Calculated properties

Compound; Space group; Method; Unit cell volume [Å³]; Number of atoms in the cell
NaBaAgGeSe4; I-4; r2SCAN+rVV10; 434.4; 16